Simulation summary

ScMnRu (space group Imma)
functional: r2SCAN
remark: metallic, and in good metals electrons carry most of the heat
bulk over shear modulus: 2.62
longitudinal sound speed: 5.38 km/s
transverse sound speed: 2.71 km/s
mean sound speed: 3.04 km/s
Debye temperature: 357 K
minimum lattice thermal conductivity: 0.94 W/(m K)

TaNb2W (space group P2/m)
functional: r2SCAN
remark: metallic, and in good metals electrons carry most of the heat
bulk over shear modulus: 4.23
longitudinal sound speed: 4.61 km/s
transverse sound speed: 1.96 km/s
mean sound speed: 2.21 km/s
Debye temperature: 254 K
minimum lattice thermal conductivity: 0.71 W/(m K)

Sr2YAsO6 (space group Fm-3m)
functional: r2SCAN
bulk over shear modulus: 1.88
longitudinal sound speed: 6.99 km/s
transverse sound speed: 3.90 km/s
mean sound speed: 4.34 km/s
Debye temperature: 550 K
minimum lattice thermal conductivity: 1.5 W/(m K)

LiSrAlF6 (LiSAF) (space group P21/c)
functional: r2SCAN
bulk over shear modulus: 2.02
longitudinal sound speed: 4.59 km/s
transverse sound speed: 2.51 km/s
mean sound speed: 2.79 km/s
Debye temperature: 364 K
minimum lattice thermal conductivity: 1.0 W/(m K)

MgCd4O5 (space group I-4)
functional: r2SCAN
bulk over shear modulus: 5.17
longitudinal sound speed: 4.81 km/s
transverse sound speed: 1.89 km/s
mean sound speed: 2.14 km/s
Debye temperature: 256 K
minimum lattice thermal conductivity: 0.78 W/(m K)

La3Cu2Ag2 (space group C2/m)
functional: r2SCAN
remark: metallic, and in good metals electrons carry most of the heat
bulk over shear modulus: 4.31
longitudinal sound speed: 3.24 km/s
transverse sound speed: 1.36 km/s
mean sound speed: 1.54 km/s
Debye temperature: 156 K
minimum lattice thermal conductivity: 0.38 W/(m K)

NbRh5Ge (space group P4/mmm)
functional: r2SCAN
remark: metallic, and in good metals electrons carry most of the heat
bulk over shear modulus: 2.07
longitudinal sound speed: 5.95 km/s
transverse sound speed: 3.22 km/s
mean sound speed: 3.60 km/s
Debye temperature: 435 K
minimum lattice thermal conductivity: 1.1 W/(m K)

Y2Sc4Te9 (space group P-3c1)
functional: r²SCAN+rVV10
bulk over shear modulus: 2.27
longitudinal sound speed: 3.98 km/s
transverse sound speed: 2.10 km/s
mean sound speed: 2.34 km/s
Debye temperature: 220 K
minimum lattice thermal conductivity: 0.45 W/(m K)

AgCrTiS4 (space group P2)
functional: r2SCAN
bulk over shear modulus: 2.66
longitudinal sound speed: 4.60 km/s
transverse sound speed: 2.30 km/s
mean sound speed: 2.58 km/s
Debye temperature: 288 K
minimum lattice thermal conductivity: 0.72 W/(m K)

CaPtZnGa2 (space group Imm2)
functional: r2SCAN
remark: metallic, and in good metals electrons carry most of the heat
bulk over shear modulus: 3.22
longitudinal sound speed: 3.87 km/s
transverse sound speed: 1.81 km/s
mean sound speed: 2.04 km/s
Debye temperature: 228 K
minimum lattice thermal conductivity: 0.59 W/(m K)

BaMg2Cu (space group Cmcm)
functional: r2SCAN
remark: metallic, and in good metals electrons carry most of the heat
bulk over shear modulus: 1.69
longitudinal sound speed: 3.60 km/s
transverse sound speed: 2.07 km/s
mean sound speed: 2.30 km/s
Debye temperature: 227 K
minimum lattice thermal conductivity: 0.47 W/(m K)

La2Pd2Pt6Sb (space group Amm2)
functional: r2SCAN
remark: metallic, and in good metals electrons carry most of the heat
bulk over shear modulus: 3.80
longitudinal sound speed: 3.79 km/s
transverse sound speed: 1.67 km/s
mean sound speed: 1.89 km/s
Debye temperature: 207 K
minimum lattice thermal conductivity: 0.54 W/(m K)

Pd2TiTe3 (space group P21/m)
functional: r²SCAN+rVV10
remark: metallic, and in good metals electrons carry most of the heat
bulk over shear modulus: 2.33
longitudinal sound speed: 2.75 km/s
transverse sound speed: 1.44 km/s
mean sound speed: 1.61 km/s
Debye temperature: 165 K
minimum lattice thermal conductivity: 0.37 W/(m K)

Rb2ZnTiS4 (space group Fddd)
functional: r²SCAN+rVV10
bulk over shear modulus: 2.06
longitudinal sound speed: 3.38 km/s
transverse sound speed: 1.84 km/s
mean sound speed: 2.05 km/s
Debye temperature: 202 K
minimum lattice thermal conductivity: 0.43 W/(m K)

GaGeAsS (space group P3m1)
functional: r²SCAN+rVV10
bulk over shear modulus: 1.53
longitudinal sound speed: 3.77 km/s
transverse sound speed: 2.23 km/s
mean sound speed: 2.47 km/s
Debye temperature: 258 K
minimum lattice thermal conductivity: 0.56 W/(m K)

body-centered cubic mercury
functional: r2SCAN
remark: metallic, and in good metals electrons carry most of the heat
bulk over shear modulus: 5.77
longitudinal sound speed: 1.37 km/s
transverse sound speed: 0.51 km/s
mean sound speed: 0.58 km/s
Debye temperature: 58 K
minimum lattice thermal conductivity: 0.15 W/(m K)
expt.: Hg (solid): Debye temperature = 71.9 K (mostly from low-temperature calorimetry); Hg (solid, R-3m): longitudinal speed of sound = 1.7 km/s (solid, probably near melting point)

Mg3PdPt2Ga3 (space group P-62m)
functional: r2SCAN
remark: metallic, and in good metals electrons carry most of the heat
bulk over shear modulus: 2.72
longitudinal sound speed: 4.10 km/s
transverse sound speed: 2.03 km/s
mean sound speed: 2.28 km/s
Debye temperature: 268 K
minimum lattice thermal conductivity: 0.71 W/(m K)

Ni2Fe3Cr(PO4)6 (space group R3)
functional: r²SCAN+U
bulk over shear modulus: 2.35
longitudinal sound speed: 7.94 km/s
transverse sound speed: 4.14 km/s
mean sound speed: 4.63 km/s
Debye temperature: 605 K
minimum lattice thermal conductivity: 1.7 W/(m K)

ScPdCuGa (space group F-43m)
functional: r2SCAN
remark: metallic, and in good metals electrons carry most of the heat
bulk over shear modulus: 4.69
longitudinal sound speed: 4.62 km/s
transverse sound speed: 1.88 km/s
mean sound speed: 2.13 km/s
Debye temperature: 256 K
minimum lattice thermal conductivity: 0.76 W/(m K)

Mn5Ir (space group Cmmm)
functional: r2SCAN
remark: metallic, and in good metals electrons carry most of the heat
bulk over shear modulus: 1.39
longitudinal sound speed: 4.80 km/s
transverse sound speed: 2.91 km/s
mean sound speed: 3.21 km/s
Debye temperature: 396 K
minimum lattice thermal conductivity: 1.0 W/(m K)

H2SeO3 (space group P212121)
functional: r²SCAN+rVV10
bulk over shear modulus: 1.73
longitudinal sound speed: 3.57 km/s
transverse sound speed: 2.04 km/s
mean sound speed: 2.26 km/s
Debye temperature: 304 K
minimum lattice thermal conductivity: 0.86 W/(m K)

Ag2F3 (space group C2/c)
functional: r2SCAN
bulk over shear modulus: 4.35
longitudinal sound speed: 3.35 km/s
transverse sound speed: 1.40 km/s
mean sound speed: 1.59 km/s
Debye temperature: 193 K
minimum lattice thermal conductivity: 0.57 W/(m K)

BaPtTeO6 (space group P312)
functional: r2SCAN
bulk over shear modulus: 2.54
longitudinal sound speed: 4.87 km/s
transverse sound speed: 2.48 km/s
mean sound speed: 2.78 km/s
Debye temperature: 331 K
minimum lattice thermal conductivity: 0.88 W/(m K)

La5RuGa2 (space group Pbam)
functional: r2SCAN
remark: metallic, and in good metals electrons carry most of the heat
bulk over shear modulus: 2.75
longitudinal sound speed: 3.24 km/s
transverse sound speed: 1.61 km/s
mean sound speed: 1.80 km/s
Debye temperature: 174 K
minimum lattice thermal conductivity: 0.38 W/(m K)